formula, symmetry, theory, film's extinction coefficient k at 248 nm, film's refractive index n at 248 nm
tetragonal NbV3O10, P4, "r2SCAN+U with the gap of HSE06, with independent particles", 1.41, 2.91
monoclinic LiZr3TaN6, C2, "r2SCAN with the gap of HSE06, with independent particles", 1.66, 2.78
Sb3Te2, R-3m, "r2SCAN+rVV10, with independent particles", 1.94, 0.89
delta-AuSn, -, "r2SCAN, with independent particles", 1.85, 0.98
mcbirneyite (copper(II) orthovanadate), -, "r2SCAN+U with the gap of HSE06, with independent particles", 0.54, 2.54